Computed values

crystal & symmetry & case & method & remark & result \\
\hline
LiPF$_{6}$ & #148 & holes & r2SCAN + SOC & The holes are so heavy that they may hop rather than move in bands, which the calculation assumes & Seebeck coefficient at 600 K (doping 1e+18 per cm³) 943 μV/K; Seebeck coefficient at 600 K (doping 1e+19 per cm³) 745 μV/K; Seebeck coefficient at 600 K (doping 1e+20 per cm³) 546 μV/K; Seebeck coefficient at 600 K (doping 1e+21 per cm³) 347 μV/K \\
In$_{4}$P$_{6}$N$_{12}$S & #8 & electrons & HSE06 + SOC & - & Seebeck coefficient at 600 K (doping 1e+18 per cm³) -688 μV/K; Seebeck coefficient at 600 K (doping 1e+19 per cm³) -490 μV/K; Seebeck coefficient at 600 K (doping 1e+20 per cm³) -298 μV/K; Seebeck coefficient at 600 K (doping 1e+21 per cm³) -128 μV/K \\
Bi4Ta2O11 & P-1 & electrons & HSE06 + SOC & - & Seebeck coefficient at 600 K (doping 1e+18 per cm³) -707 μV/K; Seebeck coefficient at 600 K (doping 1e+19 per cm³) -509 μV/K; Seebeck coefficient at 600 K (doping 1e+20 per cm³) -312 μV/K; Seebeck coefficient at 600 K (doping 1e+21 per cm³) -125 μV/K \\
Zn$_{2}$SeS & #115 & electrons & r2SCAN + SOC & - & Seebeck coefficient at 600 K (doping 1e+18 per cm³) -355 μV/K; Seebeck coefficient at 600 K (doping 1e+19 per cm³) -171 μV/K; Seebeck coefficient at 600 K (doping 1e+20 per cm³) -53 μV/K \\
CdGeN$_{2}$ & #122 & electrons & r2SCAN + SOC & - & Seebeck coefficient at 600 K (doping 1e+18 per cm³) -340 μV/K; Seebeck coefficient at 600 K (doping 1e+19 per cm³) -160 μV/K; Seebeck coefficient at 600 K (doping 1e+20 per cm³) -51 μV/K \\
argyrodite Li$_{6}$O(PO$_{4}$)Cl & - & electrons & r2SCAN + SOC & - & Seebeck coefficient at 600 K (doping 1e+18 per cm³) -514 μV/K; Seebeck coefficient at 600 K (doping 1e+19 per cm³) -318 μV/K; Seebeck coefficient at 600 K (doping 1e+20 per cm³) -140 μV/K \\
Sc$_{4}$C$_{3}$ & #220 & electrons & r2SCAN + SOC & The undoped crystal's own electrons and holes change the coefficient by 10 μV/K or more up to 10¹⁸ per cm³ at 600 K and up to 10¹⁹ at 900 K, and the second set's often at heavier doping and lower temperature too. Those values, of which some even have their sign reversed, hang on the gap, and on giving electrons and holes the same relaxation time. r2SCAN usually makes a gap too narrow. HSE06 gives these bands a gap of 1.01 eV & Seebeck coefficient at 600 K (doping 1e+18 per cm³) -478 μV/K; Seebeck coefficient at 600 K (doping 1e+19 per cm³) -430 μV/K; Seebeck coefficient at 600 K (doping 1e+20 per cm³) -249 μV/K; Seebeck coefficient at 600 K (doping 1e+21 per cm³) -131 μV/K \\
TaFeP & Pnma & electrons & r2SCAN + SOC & The undoped crystal's own electrons and holes change the coefficient by 10 μV/K or more up to 10²¹ per cm³ at 300 K, up to 10²¹ at 600 K and up to 10²¹ at 900 K, and the second set's often at heavier doping and lower temperature too. Those values hang on the overlap, and on giving electrons and holes the same relaxation time. r2SCAN can close a real gap. HSE06 gives these bands no gap & Seebeck coefficient at 600 K (doping 1e+18 per cm³) -6 μV/K; Seebeck coefficient at 600 K (doping 1e+19 per cm³) -6 μV/K; Seebeck coefficient at 600 K (doping 1e+20 per cm³) -6 μV/K; Seebeck coefficient at 600 K (doping 1e+21 per cm³) -6 μV/K \\